First-principles data

Calculations on orthorhombic Ba5 Rh1 Sb2 (space group Pbam) with r²SCAN+rVV10 yield a cell volume V of 614.4 Å³ and a number of formula units Z of 2. Calculations on tetragonal Cu1 Ru1 Zr4 (space group P4/mmm) with r2SCAN meta-GGA yield a cell volume V (Z = 1) of 115.7 Å³. With r2SCAN meta-GGA, we obtain for tetragonal Au2 Pd5 Te1 (space group I4/mmm) a cell volume V of 261.8 Å³ and a number of atoms in the cell of 16. With r2SCAN meta-GGA, we obtain for hexagonal Nb1 Ti5 (space group P-62m) a cell volume V of 310.1 Å³ and a number of formula units Z of 3.